Simulation summary

At the PET-OMat-S (machine-learned potential) level, germanium disulphide (I-42d) ((001)-plane biaxial strain: +3%, cell clamped out of plane) shows an energy relative to the unstrained cell of 4.503 meV/atom and a mean in-plane stress, positive in tension of 0.887 GPa.
According to MACE-MPA-0 (machine-learned potential), BaAuNaTeSe (P2) (-1.6% strain applied along the [010] axis) has an energy relative to the unstrained cell of 0.527 meV/atom and a uniaxial stress, positive in tension of -0.314 GPa.
At the GGA-PBEsol level, Al₃GaPAs₃ (Amm2) (-1.5% equibiaxial strain in (001)) shows an energy relative to the unstrained cell of 3.737 meV/atom and a mean in-plane stress, positive in tension of -1.794 GPa.
At the HSE12 level, WFr₂OCl₅ (I4mm) (+2% equibiaxial strain in (001)) shows an energy relative to the unstrained cell of 1.185 meV/atom and a mean in-plane stress, positive in tension of 0.230 GPa.
According to CHGNet 0.3.0 (machine-learned potential), rock-salt InP (Fm-3m) (-1% biaxial strain in the (110) plane) has an energy relative to the unstrained cell of 1.373 meV/atom and a mean in-plane stress, positive in tension of -0.984 GPa.
At the r²SCAN+D3(BJ)-ATM+SOC level, SnCu₂Cl₆ (R3) ((0001)-plane biaxial strain: +3%, cell clamped out of plane) shows an energy relative to the unstrained cell of 8.054 meV/atom and a mean in-plane stress, positive in tension of 1.733 GPa.
According to MACE-MPA-0 (machine-learned potential), HfAl2Mn3 (P4/mmm) (+5.4% shear strain between [100] and [001]) has an energy relative to the unstrained cell of 11.91 meV/atom and a shear stress of 4.929 GPa.
At the GGA-PBEsol level, KNbO3 (P4mm) (-1% biaxial strain in the (110) plane) shows an energy relative to the unstrained cell of 2.331 meV/atom and a mean in-plane stress, positive in tension of -2.683 GPa.